Simulation summary

compound	symmetry	case	functional	remark	result	observed
Sr₂Pd₆Cu₃Ag	P6̄m2	-	BEEF-vdW	-	near-Fermi-level density of states (DOS, window half-width ≈ 0.4 eV) 0.446 states/eV per atom; enthalpy of mixing ΔH_mix from the P6/mmm end members SrPd₃Cu₂ and SrPd₃Ag₂ 10.01 meV per atom	-
Al₂SeS₂	I4₁md	-	r²SCAN+rVV10	-	lattice vibrational free energy at 50 K 49 meV per atom; lattice vibrational free energy at 100 K 46 meV per atom; lattice vibrational free energy at 200 K 31 meV per atom; lattice vibrational free energy at 298 K 8 meV per atom; lattice vibrational free energy at 600 K -102 meV per atom; lattice vibrational free energy at 1000 K -305 meV per atom	-
Bi2Ge3Se6	R3m	holes	HSE06 + SOC	-	thermopower at 300 K for a doping level of 1e+18 cm⁻³ -3 μV K⁻¹; thermopower at 300 K for a doping level of 1e+19 cm⁻³ -3 μV K⁻¹; thermopower at 300 K for a doping level of 1e+20 cm⁻³ -3 μV K⁻¹	-
Sr5Pt2Zn5	C2/m	-	r²SCAN	-	unscreened Drude plasma energy 3.35 eV; minimum unscreened ħω_p over polarizations 2.98 eV; lowest-energy plasmon 8.07 eV; plasmonic figure of merit −ε′/ε″ at 633 nm 0.81; percentage of solar radiation absorbed by an opaque slab 36 %; light transmittance τv of a 10 nm layer 46 %	-
MgAg₂ZnGa₂	P2₁/m	-	r²SCAN	-	Ag-4d N(EF) per eV per Ag atom 0.035; Zn-3d N(EF) per eV per Zn atom 0.008; Ga-4s N(EF) per eV per Ga atom 0.053; Ga-4p N(EF) per eV per Ga atom 0.34	-
tungsten(VI) oxide	R3̄c	-	r²SCAN	-	hole effective mass in the ab plane 3.2 m_0; effective mass of holes in the c direction 3.5 m_0	-
Nb₂Co₃Al₃	P4mm	under uniaxial strain of +1.5% in the [110] direction	GGA-PBEsol	-	atomic volume 13.6 Å³ per atom	-
HfZrS6	Pm	at 600 K	r²SCAN+rVV10	-	median group velocity vg of the heat carriers in the most thermally resistive direction 1.6 km/s; median τ of heat-carrying phonons along the direction of lowest κ 41 ps	-
antimony selenobromide	P3m1	P3m1 ordered phase, 25% dissimilar pairs	r²SCAN+D3(BJ)	-	near-Fermi-level density of states (DOS, window half-width ≈ 0.4 eV) 0.369 states/eV per atom; relative energy vs. P63mc ordering 165.4 meV per atom	-
MgZnS₂	Pmc2₁	substitutional lithium impurity at the zinc site	DD-RSH-CAM	-	transition level ε(+1/−1) measured from the VBM 1.02 eV; transition level ε(+1/−1) measured down from the CBM 3.77 eV	-
La₃BiTe₃	R3̄	-	r²SCAN+rVV10	-	mean energy of the filled bismuth 6p states measured from the valence band edge -1.07 eV; Te 5s PDOS per atom integrated over occupied states 1.7; mean energy of the filled tellurium 5s states measured from the valence band edge -10.63 eV; Te 5p PDOS per atom integrated over occupied states 4.5; mean energy of the filled tellurium 5p states measured from the valence band edge -2.33 eV	-
Si2Te3S	Cm	-	r²SCAN+rVV10	elastically unstable	mass density 3.96 g/cm³	-
Au₆Zn₈In	R3̄	-	r²SCAN	-	spectral width of the hyperbolic regime 0.00 eV; average imaginary part of the interband relative permittivity (800–2500 nm) 25	-
PrPtSi	I4₁md	-	r²SCAN	4f moments left out	magnetic moment 0.00 μ_B/atom	-
LuB2C2	I4/mcm	-	OFR2	-	formation enthalpy -0.45 eV/atom	-
body-centered cubic tantalum	-	under uniaxial strain of -1% in the [001] direction	AM05	-	computed Eg 0.00 eV	unstrained Ta (Im-3m): band gap 0 eV (a metal, no gap)